Calculations on ZrCoIrSn (F-43m) with r²SCAN yield an imaginary part of the dielectric constant due to interband transitions at 3 eV of 24 and an imaginary part of the dielectric constant due to interband transitions at 5 eV of 14. With r2SCAN+U, we obtain for PuBO3 (P21/m, #11) a minimum B–O interatomic distance of 1.37 Å and a minimum Pu–O interatomic distance of 2.35 Å.